DFT results

## NaAgCl<sub>6</sub> [R-3, no. 148]
DFT-r2SCAN results
mean atomic volume: 25 Å³/atom

## YCrAl<sub>11</sub> [C2/m, no. 12]
DFT-r2SCAN results
largest spin magnetic moment in an atom-centered sphere: 2.12 Bohr magnetons